AgHg₂InSe₂S₂ in Fmm2 by DFT-PBEsol => unit-cell volume 840.0 Å³, number of formula units Z 4
AgAuIn₂S₄ (silver gold indium sulfide) in I4̄ by r²SCAN+SOC => unit cell volume 388.6 Å³, number of atoms in the cell 16, volume per atom 24.29 Å³
BaCu₂TiTe₃Se in P1 by r²SCAN+D3(BJ)-ATM => conventional cell volume 237.6 Å³, number of formula units Z 1
Rb₂PdClF₂Br in Amm2 by DFT-HSE06 => unit cell volume (Z = 2) 374.2 Å³, volume per atom 26.73 Å³